{"compound": "tetragonal strontium carbide", "method": "PET-OMATPES (a learned potential that was trained on r2SCAN), at its own relaxed structure and not DFT's", "unit-cell volume [Å³]": 114.1, "number of atoms in the cell": 6, "volume per atom [Å³]": 19.01}
{"compound": "V2CrRh9", "space_group": "P4/mmm", "method": "r²SCAN", "unit-cell volume [Å³]": 161.8, "number of formula units Z": 1}
{"compound": "NiRh5Zn6", "space_group": "Immm", "method": "r²SCAN", "unit-cell volume [Å³]": 313.2, "number of formula units Z": 2}
{"compound": "Ca5PdAu4", "space_group": "P4/mmm", "method": "r²SCAN", "unit-cell volume (10 atoms) [Å³]": 230.1, "volume per atom [Å³]": 23.01}
{"compound": "CaPd3Se4", "space_group": "Pm-3n", "method": "r²SCAN", "unit-cell volume (16 atoms) [Å³]": 342.1}
{"compound": "chalcopyrite silver gallium telluride", "method": "PET-OMAD-S+D3(BJ) (machine-learned potential)", "unit-cell volume (Z = 4) [Å³]": 461.8}
{"compound": "MgGa2SnN4", "space_group": "Pmn2_1", "method": "rev-vdW-DF2", "unit-cell volume (16 atoms) [Å³]": 205.0}
{"compound": "face-centered cubic cobalt", "method": "PBE", "unit-cell volume (4 atoms) [Å³]": 43.91}
{"compound": "BaBi5", "space_group": "Immm", "method": "r²SCAN", "unit-cell volume (12 atoms) [Å³]": 423.4, "volume per atom [Å³]": 35.28}
{"compound": "Mn6CoRu", "space_group": "P4/mmm", "method": "r²SCAN", "unit-cell volume [Å³]": 108.2, "number of atoms in the cell": 8, "volume per atom [Å³]": 13.53}
{"compound": "Ti5IrGa2", "space_group": "I4/mmm", "method": "r²SCAN", "unit-cell volume (Z = 2) [Å³]": 247.6, "volume per atom [Å³]": 15.47}
{"compound": "KCa2InBr6", "space_group": "R3", "method": "PBEsol", "unit-cell volume (hexagonal axes) [Å³]": 1014, "number of formula units Z": 3}
{"compound": "ZnAl2S4", "space_group": "P-42m", "method": "r²SCAN", "unit-cell volume [Å³]": 144.1, "number of formula units Z": 1, "volume per atom [Å³]": 20.58}
{"compound": "Sb4SeS5", "space_group": "P1", "method": "r2SCAN+rVV10", "unit-cell volume [Å³]": 271.0, "number of atoms in the cell": 10}
{"compound": "Ba3Al2Si2", "space_group": "Immm", "method": "r²SCAN", "unit-cell volume [Å³]": 441.7, "number of atoms in the cell": 14, "volume per atom [Å³]": 31.55}
{"compound": "TlPbBr3", "space_group": "R3c", "method": "r2SCAN+rVV10", "unit-cell volume (hexagonal axes) [Å³]": 1116, "number of formula units Z": 6}
{"compound": "Pb2STe", "space_group": "P-1", "method": "PET-OMat-S (machine-learned potential)", "unit-cell volume [Å³]": 248.4, "number of formula units Z": 2}
{"compound": "alpha-ferric oxide", "method": "PBE+D3", "unit-cell volume (hexagonal axes, Z = 6) [Å³]": 296.4}
{"compound": "PbRuO3", "space_group": "P2_1/m", "method": "rSCAN", "unit-cell volume [Å³]": 130.3, "number of formula units Z": 2}
{"compound": "Zr3Co3Ge2Si", "space_group": "P-6", "method": "MACE-MPA-0 (machine-learned potential)", "unit-cell volume [Å³]": 138.8, "number of formula units Z": 1, "volume per atom [Å³]": 15.43}
{"compound": "CrCoB", "space_group": "Pnma", "method": "PBEsol", "unit-cell volume [Å³]": 105.0, "number of atoms in the cell": 12}
{"compound": "LaRh2Ga3", "space_group": "P6/mmm", "method": "r²SCAN", "unit-cell volume [Å³]": 321.1, "number of atoms in the cell": 18, "volume per atom [Å³]": 17.84}
{"compound": "Cd5Se4S", "space_group": "P3m1", "method": "r2SCAN+rVV10", "unit-cell volume [Å³]": 554.2, "number of formula units Z": 2}
{"compound": "Sr3Ca6Sn2GeS12", "space_group": "P3m1", "method": "r2SCAN+rVV10", "unit-cell volume [Å³]": 583.7, "number of atoms in the cell": 24}
{"compound": "SrHfBi6", "space_group": "P4/mmm", "method": "PET-OMat-S (machine-learned potential)", "unit-cell volume (8 atoms) [Å³]": 245.1}
{"compound": "Tm3NiGe3", "space_group": "C2/c", "method": "PBE", "unit-cell volume (Z = 4) [Å³]": 577.1}
{"compound": "HfAuIn", "space_group": "P-6m2", "method": "PBEsol", "unit-cell volume [Å³]": 58.49, "number of formula units Z": 1}
{"compound": "Li5B3C11F2", "space_group": "P3", "method": "HSE06", "unit-cell volume [Å³]": 256.4, "number of atoms in the cell": 21}
{"compound": "B3 magnesium telluride", "method": "LDA", "unit-cell volume (8 atoms) [Å³]": 264.2, "volume per atom [Å³]": 33.02}
{"compound": "SrOs2Si2", "space_group": "I4/mmm", "method": "PBE", "unit-cell volume [Å³]": 183.6, "number of atoms in the cell": 10, "volume per atom [Å³]": 18.36}
{"compound": "BaGaAl", "space_group": "P-6m2", "method": "PBEsol", "unit-cell volume (3 atoms) [Å³]": 86.49, "volume per atom [Å³]": 28.83}
{"compound": "SnSiAs2", "space_group": "I-42d", "method": "PET-MAD-S 1.6 (machine-learned potential)", "unit-cell volume [Å³]": 391.0, "number of atoms in the cell": 16}